DFT results

| compound | space group | method | remark | result |
|---|---|---|---|---|
| hexagonal ZrRe<sub>4</sub>N<sub>8</sub> | P6<sub>3</sub>/mmc | r²SCAN | - | M<sub>tot</sub> 0.00 μB per formula unit |
| orthorhombic Fe<sub>5</sub>Ag<sub>2</sub>Pt<sub>2</sub>Ni | Pmm2 | HISS | another spin order may be lower | total spin moment 17.53 μB per formula unit |
| hexagonal Sr<sub>2</sub>Ca<sub>2</sub>Al<sub>5</sub> | P6<sub>3</sub>/mmc | r²SCAN | - | total magnetic moment per formula unit 0.00 μB |
| hexagonal CoCrO<sub>4</sub> | P622 | r2SCAN+U+rVV10 | - | net magnetic moment 0.00 μB per formula unit |